Computed values

We ran PBEsol on Mg2O8P2Sr (space group No. 160) (remark: doubtful) and found that its hole mass (harmonic mean over directions) is 3.997 m_e.

We ran optB88-vdW on AcO6ScSe (space group No. 149) and found that its hole mass (harmonic mean over directions) is 1.506 m_e.